Computed values

At the r2SCAN+rVV10 level, Rb3ScSb2Se6 (C2/m) shows an energy above hull of 25 meV/atom, a cohesive energy of 3.52 eV/atom, a density of 4.81 g/cm³ and a formation energy with spin-orbit coupling of -1.138 eV/atom.
At the r2SCAN+U level, MnFe3(PO4)4 (Pmn2_1) shows an energy above hull of 7 meV/atom and a density of 3.64 g/cm³.
At the DFT (r2SCAN) level, Rb3AcPu2O9 (P-3m1) shows an energy above hull of 56 meV/atom, a cohesive energy of 5.19 eV/atom, a density of 7.19 g/cm³ and a formation energy with spin-orbit coupling of -2.730 eV/atom.
According to r2SCAN+U+rVV10, Rb2V3Cl8 (C2/m) has an energy above hull of 60 meV/atom and a density of 2.85 g/cm³.
At the r2SCAN+rVV10 level, TlHgICl2 (P2_1/m) shows an energy above hull of 40 meV/atom, a cohesive energy of 2.25 eV/atom, a density of 6.53 g/cm³ and a formation energy with spin-orbit coupling of -0.776 eV/atom.
At the r2SCAN+rVV10 level, AcGaSe3 (C2/m) shows an energy above hull of 30 meV/atom, a cohesive energy of 4.50 eV/atom, a density of 6.38 g/cm³ and a formation energy with spin-orbit coupling of -1.504 eV/atom.
At the r2SCAN+rVV10 level, C6H14CuN8O10 (P-1) shows an energy above hull of 287 meV/atom, a cohesive energy of 4.35 eV/atom and a density of 1.99 g/cm³.
At the DFT (r2SCAN) level, Na4Cd3MoO8 (R-3m) shows an energy above hull of 77 meV/atom, a cohesive energy of 3.92 eV/atom and a density of 5.38 g/cm³.
In the lab, MnNb2O6 (manganocolumbite, Pbcn) shows a density of 5.28 g/cm³. According to r2SCAN+U, MnNb2O6 (manganese(II) niobate) (C2/m) has an energy above hull of 44 meV/atom and a density of 4.88 g/cm³.
At the DFT (r2SCAN) level, LiSrPO4 (lithium strontium orthophosphate) (P6_1) shows an energy above hull of 13 meV/atom, a cohesive energy of 5.52 eV/atom and a density of 3.55 g/cm³.
At the DFT (r2SCAN) level, Nd2Ti4O11 (C2/c) (remark: 4f levels left out) shows an energy above hull of 0.0 meV/atom and a density of 5.22 g/cm³.
At the r2SCAN+rVV10 level, C8H4N8 (P2_1) shows an energy above hull of 402 meV/atom, a cohesive energy of 5.19 eV/atom and a density of 1.65 g/cm³.
According to r2SCAN+U, YAgNiF6 (P-31c) has an energy above hull of 120 meV/atom and a density of 4.58 g/cm³.
According to DFT (r2SCAN), Na2BeGeO4 (P2_1/c) has an energy above hull of 0.0 meV/atom, a cohesive energy of 4.86 eV/atom and a density of 3.50 g/cm³.
According to DFT (r2SCAN), GaBO3 (Pnma) has an energy above hull of 54 meV/atom, a cohesive energy of 5.80 eV/atom and a density of 4.83 g/cm³.
At the r2SCAN+U level, FeSc2VO6 (P1) shows an energy above hull of 49 meV/atom and a density of 4.43 g/cm³.
At the DFT (r2SCAN) level, Rb3AcNb2O8 (P-3m1) shows an energy above hull of 21 meV/atom, a cohesive energy of 5.75 eV/atom, a density of 4.59 g/cm³ and a formation energy with spin-orbit coupling of -2.794 eV/atom.
According to r2SCAN+U, Ba2Co2PaO6 (R-3m) has an energy above hull of 159 meV/atom, a density of 6.48 g/cm³ and a formation energy with spin-orbit coupling of -2.627 eV/atom.
According to r2SCAN+U, Cs2NaTiF6 (C2/m) has an energy above hull of 0.0 meV/atom and a density of 4.33 g/cm³.
At the DFT (r2SCAN) level, Cs2BaP4O12 (I-4) shows an energy above hull of 0.0 meV/atom, a cohesive energy of 5.28 eV/atom and a density of 3.48 g/cm³.
At the r2SCAN+rVV10 level, C30H38N6O4 (P-1) shows an energy above hull of 148 meV/atom, a cohesive energy of 4.80 eV/atom and a density of 1.37 g/cm³.
When MnZrF6 (R-3) is measured, the density is 3.18 g/cm³ (hexagonal, LiSbF6 type, X-ray density). According to r2SCAN+U, MnZrF6 (R-3) has an energy above hull of 16 meV/atom and a density of 3.28 g/cm³.
According to r2SCAN+rVV10, C11H8ClN3O (P-1) has an energy above hull of 284 meV/atom, a cohesive energy of 5.17 eV/atom and a density of 1.62 g/cm³.
According to r2SCAN+rVV10, Cs5TcO4F2 (Amm2) has an energy above hull of 41 meV/atom, a cohesive energy of 4.10 eV/atom and a density of 4.73 g/cm³.